## Ca3HfTi2Ir3Ga3 (space group Imm2)
r2SCAN+SOC results
unit-cell volume (Z = 2): 406.7 Å³
volume per atom: 16.95 Å³

## WMoRu2 (space group P4/mmm)
PBEsol results
unit-cell volume: 57.81 Å³
number of formula units Z: 1

## carbon diselenide (CSe2) (space group R-3c)
HSE06+D3(BJ) results
unit-cell volume (hexagonal axes, Z = 24): 2043 Å³

## CsMgAgS2 (space group Cmme)
optB88-vdW results
unit-cell volume: 543.1 Å³
number of formula units Z: 4

## IrPS (space group Pca2_1)
r2SCAN results
unit-cell volume: 182.3 Å³
number of atoms in the cell: 12
volume per atom: 15.19 Å³

## silver tetrachlorogallate (AgGaCl4) (space group P-42c)
r2SCAN results
unit-cell volume (12 atoms): 359.3 Å³

## In2GaAs3 (space group P3m1)
PBEsol results
unit-cell volume (6 atoms): 158.4 Å³

## C18H10Cl2 (space group P-1)
rVV10 results
remark: doubtful: the cell isn't fully relaxed
unit-cell volume (Z = 2): 615.6 Å³

## HFeSe2 (space group P-1)
PBE results
unit-cell volume (8 atoms): 135.2 Å³

## Ni3IrSi4 (space group P21/m)
r2SCAN results
unit-cell volume (Z = 2): 201.3 Å³

## CdZnS2 (space group P3m1)
PET-OMAD-S (machine-learned potential) results
unit-cell volume: 87.59 Å³
number of atoms in the cell: 4

## Li5Cr3O8 (space group C2)
r2SCAN results
unit-cell volume: 266.6 Å³
number of atoms in the cell: 32
volume per atom: 8.330 Å³

## BaSrZrNbO6 (space group F-43m)
MACE-MPA-0 (machine-learned potential) results
unit-cell volume (40 atoms): 580.4 Å³
volume per atom: 14.51 Å³

## Y3Sc2InN6 (space group P2/m)
B3LYP results
unit-cell volume: 162.9 Å³
number of formula units Z: 1
volume per atom: 13.57 Å³

## NbSi5C6 (space group P3m1)
PET-OMAD-S (machine-learned potential) results
unit-cell volume (12 atoms): 131.4 Å³

## RbZn2AsSe (space group I-4m2)
MACE-MPA-0 (machine-learned potential) results
unit-cell volume (10 atoms): 303.7 Å³

## MgMo2O4 (space group Fd-3m)
r2SCAN+U results
unit-cell volume (Z = 8): 677.6 Å³

## orthorhombic copper germanate (space group Pmma)
r2SCAN+D3(BJ) results
unit-cell volume (10 atoms): 117.1 Å³

## lithium indium selenide (LiInSe2) (space group R-3m)
r2SCAN+rVV10 results
unit-cell volume (hexagonal axes): 256.3 Å³
number of formula units Z: 3

## BaSr3ZnAu (space group Pmm2)
r2SCAN results
unit-cell volume (6 atoms): 236.4 Å³

## SrLaAlO4 (space group I4mm)
HSE06 results
unit-cell volume: 176.3 Å³
number of formula units Z: 2

## barium aluminum tantalate (Ba2AlTaO6) (space group Fm-3m)
MACE-MPA-0+D3(BJ) (machine-learned potential) results
unit-cell volume: 511.5 Å³
number of atoms in the cell: 40

## TeOI2 (space group Pmmn)
r2SCAN+D3(BJ) results
unit-cell volume: 265.9 Å³
number of atoms in the cell: 8

## germanium monoxide (GeO) (space group P4/nmm)
rVV10 results
remark: doubtful
unit-cell volume (4 atoms): 59.97 Å³
volume per atom: 14.99 Å³

## AlSnCu (space group Ima2)
OFR2 results
unit-cell volume (Z = 4): 205.2 Å³

## luzonite-type InGa3N4
PET-MAD-S 1.6+D3(BJ) (machine-learned potential) results
unit-cell volume: 97.93 Å³
number of atoms in the cell: 8

## C22H3 (space group P-1)
r2SCAN+rVV10 results
unit-cell volume: 410.5 Å³
number of formula units Z: 2

## magnesium ditelluride (MgTe2) (space group P6_3/mmc)
rSCAN results
unit-cell volume: 197.9 Å³
number of atoms in the cell: 6
volume per atom: 32.98 Å³

## Ge5SiC2 (space group R3m)
PBEsol results
unit-cell volume (hexagonal axes, 24 atoms): 399.2 Å³

## La2Pt5B2 (space group P4/mmm)
LDA results
unit-cell volume: 150.8 Å³
number of formula units Z: 1

## CaPb2Sb2 (space group R-3m)
r2SCAN results
unit-cell volume (hexagonal axes): 505.1 Å³
number of atoms in the cell: 15
volume per atom: 33.67 Å³

## LuAl3C3 (space group P6_3/mmc)
PET-MAD-S 1.6 (machine-learned potential) results
unit-cell volume (Z = 2): 169.0 Å³
volume per atom: 12.07 Å³